compound, symmetry, functional, result
NaYSnCl6, P-31c, r2SCAN+rVV10, unit cell volume 495.2 Å³; number of formula units Z 2
tetragonal SrMoO4, -, rev-vdW-DF2, unit cell volume (24 atoms) 351.8 Å³
IrB2, P63/mmc, r²SCAN, unit cell volume (6 atoms) 57.00 Å³
Na2O, Pn-3m, PET-MAD-S 1.6 (machine-learned potential), unit cell volume 123.0 Å³; number of atoms in the cell 6
Sr3Sn5, P-62m, r²SCAN, unit cell volume (Z = 1) 261.9 Å³
spinel CuCo2S4, -, PET-OMat-S (machine-learned potential), unit cell volume 849.0 Å³; number of formula units Z 8; volume per atom 15.16 Å³
Bi2AsP5S12, Pm, rVV10, unit cell volume (Z = 1) 456.3 Å³
Zr3Al3C5, P63/mmc, r²SCAN, unit cell volume 268.4 Å³; number of formula units Z 2; volume per atom 12.20 Å³
BeZn4S4Te, R3m, r²SCAN, "unit cell volume (hexagonal axes, Z = 3) 606.8 Å³"
K8Hg2In5VTe16, P-42m, r2SCAN+rVV10, unit cell volume 1073 Å³; number of atoms in the cell 32
InAuO2, P63/mmc, LDA, unit cell volume (Z = 2) 113.8 Å³; volume per atom 14.23 Å³
ZrPdGeSi, Pm, GGA-PBEsol, unit cell volume (Z = 2) 133.3 Å³
HfNi4Cu, R3m, r²SCAN, unit cell volume (hexagonal axes) 219.6 Å³; number of formula units Z 3; volume per atom 12.20 Å³
CaLaCo4As4, P4/mmm, vdW-DF-cx, unit cell volume (10 atoms) 166.6 Å³; volume per atom 16.66 Å³
InCu5, P-3m1, r²SCAN, unit cell volume 81.73 Å³; number of formula units Z 1
CsKHgPb, Ama2, GGA-PBEsol, unit cell volume 669.8 Å³; number of formula units Z 4
Li4Ge4AsP3, R3m, HSE, "unit cell volume (hexagonal axes, 36 atoms) 689.8 Å³"
SnNi4S4, I-42m, GGA-PBEsol, unit cell volume 288.3 Å³; number of atoms in the cell 18
LaCo2Al3, Cmcm, r²SCAN, unit cell volume (Z = 4) 407.8 Å³; volume per atom 16.99 Å³
Ti2Cr6CN3, C2, GGA-PBE, unit cell volume (24 atoms) 251.9 Å³; volume per atom 10.50 Å³
C12H20N6O8S2Zn, C2/m, r2SCAN+rVV10, unit cell volume (98 atoms) 1009 Å³
Mn2ZnGe, I4/mmm, r²SCAN, unit cell volume 112.5 Å³; number of atoms in the cell 8; volume per atom 14.06 Å³
ZrAg3, Pm-3m, LDA, unit cell volume (4 atoms) 71.01 Å³
CaBi6O4(PO4)4, P-1, r2SCAN+rVV10, unit cell volume 410.4 Å³; number of formula units Z 1; volume per atom 13.24 Å³
InAt, Fm-3m, r²SCAN, unit cell volume (Z = 4) 353.6 Å³
ZrRe, Pm-3m, r2SCAN+rVV10, unit cell volume (2 atoms) 35.32 Å³
Ba2Ru2Cu4P5, I4mm, r²SCAN, unit cell volume (26 atoms) 475.0 Å³
Mn2Pt5Ga, Cmmm, r²SCAN, unit cell volume (16 atoms) 238.1 Å³
Mn3Zn2, P4/mmm, r²SCAN, unit cell volume 142.9 Å³; number of formula units Z 2
Ca3SeC3, Cmmm, PBEsol+D4, unit cell volume (14 atoms) 283.7 Å³; volume per atom 20.27 Å³
Cd5Se4I2, Pm, optB86b-vdW, unit cell volume (Z = 1) 349.1 Å³; volume per atom 31.74 Å³
NaY11Zr3TcO24, P1, r²SCAN, unit cell volume 579.2 Å³; number of atoms in the cell 40